Calculated properties

## Hf2GaN (R-3m, #166)
r²SCAN results
unscreened Drude plasma frequency ħω_p: 4.70 eV
minimum unscreened ħω_p over polarizations: 4.40 eV
first (lowest) plasmon energy: 16.23 eV
localized surface plasmon resonance quality factor −ε_1/ε_2 at 633 nm: 0.02
solar absorptance α_s (opaque): 43 %
light transmittance τ_v of a 10 nm layer: 21 %

## Sr2Rh2Cd (Immm, #71)
r²SCAN results
unscreened Drude plasma frequency ħω_p: 3.53 eV
minimum unscreened ħω_p over polarizations: 2.72 eV
first (lowest) plasmon energy: 6.14 eV
localized surface plasmon resonance quality factor −ε_1/ε_2 at 633 nm: 0.09
solar absorptance α_s (opaque): 48 %
light transmittance τ_v of a 10 nm layer: 34 %